Calculated properties

With PBE+D3(BJ), we obtain for a two-dimensional crystal of trigonal BiSbI6 (space group P312) (1L) a cleavage energy of 0.20 J/m².
With MACE-MPA-0 (machine-learned potential), we obtain for trigonal Ce2YScO6 (space group P3m1) (+4.5% shear, axes [0001] and [1-100]) an energy relative to the unstrained cell of 5.956 meV/atom and a shear stress of 3.077 GPa.